DFT results

| Compound | Space group | Case | Theory | Remark | Surface IP [eV] | observed |
|---|---|---|---|---|---|---|
| Au3F8(100) slab | P21/c | outermost layer F, subsurface F, F and Au, from the bulk band edges | r2SCAN+rVV10 | - | 8.3 | - |
| LaAsTe | Pnma | (111) surface | r2SCAN | - | 4.2 | - |
| Mn3Nb(PO4)4(101) slab | P1 | outermost layer O, subsurface O and O, from the bulk band edges | r2SCAN+U | - | 7.0 | - |
| zinc fluorotitanate(01-12) slab | R-3 | - | r2SCAN+U+rVV10 | - | 9.9 | - |
| wurtzite gallium monophosphide(11-20) slab | P63mc | outermost layer GaP, subsurface GaP, from the bulk band edges | HSE06 | - | 5.6 | GaP (F-43m): surface ionisation energy = 6.01 eV |
| Pb4La4Ti7O24(0001) slab | P-3 | - | r2SCAN | - | 5.1 | - |
| LiSrSb(100) slab | Pnma | outermost layer a half-occupied layer of Sr, subsurface Li, Sb, Sb, Li, 2 Sr and Li, from the bulk band edges | HSE06 | The ionisation energy lies outside the usual range, so it may be wrong | 1.8 | - |
| Nb2S9 | P-1 | (10-1) surface, ending in S over S, S, S, S, S and 2 S, from the bulk band edges | r2SCAN+rVV10 | - | 5.3 | - |
| ordered AgIn0.5Ga0.5S2(102) slab | I-4 | outermost layer S, subsurface Ag2InGaS3, from the bulk band edges | HSE06 | - | 6.5 | - |
| potassium tetraselenoantimonate(11-20) slab | R3c | - | r2SCAN+rVV10 | - | 4.2 | - |
| Ba2RuF8(110) slab | C2/m | outermost layer F, subsurface Ba, from the bulk band edges | r2SCAN | - | 5.3 | - |
| Ba2PtO3(110) slab | Immm | outermost layer Ba2PtO2, subsurface O, from the bulk band edges | r2SCAN | - | 3.2 | - |
| calcium dicarbide(101) slab | P2 | - | r2SCAN | - | 2.3 | - |
| RbKSiO3(010) slab | C2/m | - | r2SCAN | - | 5.1 | - |
| Na2CdS2 | Ibam | (010) surface | r2SCAN+rVV10 | - | 5.1 | - |
| cubic K2SiF6 | Fm-3m | (111) surface, ending in K over 3 F, from the bulk band edges | r2SCAN | - | 8.3 | - |
| Rb2CuBr2Cl2(110) slab | Cmce | outermost layer a half-occupied layer of Cl, subsurface a half-occupied layer of Br, a half-occupied layer of Rb, a half-occupied layer of Cu, a half-occupied layer of Rb, a half-occupied layer of Br, a half-occupied layer of Cl and Cl, from the bulk band edges | r2SCAN+rVV10 | - | 6.1 | - |
| ordered Mg0.5Zn0.5Se(10-14) slab | R3m | outermost layer a half-occupied layer of MgZn, subsurface 2 Se, from the bulk band edges | r2SCAN+rVV10 | - | 6.0 | - |
| SnGe2 | Imma | (110) surface, 8.0 Å film, hydrogen-capped | HSE06 | - | 5.1 | - |
| ordered AlSb0.5As0.5(101) slab | I-42d | outermost layer a half-occupied layer of Al, subsurface Sb, from the bulk band edges | HSE06 | - | 5.2 | - |
| potassium ferrate(V) | Pnma | (001) facet, outermost layer K2O, subsurface O, from the bulk band edges | r2SCAN+U | - | 3.0 | - |
| Ba3Ta2VO9(01-11) slab | P-3m1 | outermost layer Ta2VO6, subsurface Ba3O3, from the bulk band edges | HSE06 | The ionisation energy lies outside the usual range, so it may be wrong | 4.0 | - |